1. NaCaBiBr6 (sodium calcium bismuth bromide) [#163]: r2SCAN shifted to the HSE06 gap + spin-orbit coupling refractive index at 589 nm (across c) 2.16, refractive index at 589 nm (along c) 2.13
2. Cs2HgOsF6 [C2/m]: r2SCAN shifted to the HSE06 gap refractive index at 589 nm (at 46° from c) 1.63, refractive index at 589 nm (at 16° from a) 1.64, refractive index at 589 nm (along b) 1.65
3. C12H13CdNO6S2 [P21]: r2SCAN+rVV10 shifted to the HSE06 gap refractive index at 589 nm (at 8° from c) 1.67, refractive index at 589 nm (along b) 1.76, refractive index at 589 nm (nearly perpendicular to the bc plane) 1.82
4. Rb-Mg-Bi compound RbMgBi [#129]: r2SCAN+rVV10 shifted to the HSE06 gap refractive index at 589 nm (across c) 3.59, refractive index at 589 nm (along c) 3.47
5. InNaOS [#26]: r2SCAN shifted to the HSE06 gap refractive index at 589 nm (along a) 2.10, refractive index at 589 nm (along b) 1.99, refractive index at 589 nm (along c) 1.94
6. RaTe2 [I4/mcm]: r2SCAN+rVV10 shifted to the HSE06 gap refractive index at 589 nm (across c) 3.33, refractive index at 589 nm (along c) 2.59
7. Rb2CuCoBr6 (rubidium copper cobalt bromide) [#2]: r2SCAN+U+rVV10 shifted to the HSE06 gap refractive index at 589 nm (at 32° from a) 2.36, refractive index at 589 nm (at 32° from b) 2.43, refractive index at 589 nm (perpendicular to the ab plane) 2.71
8. Cs2AmF6 (cesium americium fluoride) [#164]: r2SCAN shifted to the HSE06 gap refractive index at 589 nm (across c) 1.56, refractive index at 589 nm (along c) 1.53
9. GaHgSeBr [#156]: r2SCAN+rVV10 shifted to the HSE06 gap refractive index at 589 nm (across c) 2.82, refractive index at 589 nm (along c) 2.81
10. K2SrThS4 (potassium strontium thorium sulfide) [#10]: r2SCAN+rVV10 shifted to the HSE06 gap refractive index at 589 nm (at 37° from c) 2.10, refractive index at 589 nm (along b) 2.21, refractive index at 589 nm (at 19° from a) 2.23
11. CdAg4Si2S7 [#9]: r2SCAN shifted to the HSE06 gap refractive index at 589 nm (along b) 2.50, refractive index at 589 nm (at 30° from a) 2.51, refractive index at 589 nm (at 33° from c) 2.58
12. NaBNH5 [#61]: r2SCAN+rVV10 shifted to the HSE06 gap refractive index at 589 nm (along a) 1.58, refractive index at 589 nm (along b) 1.57, refractive index at 589 nm (along c) 1.56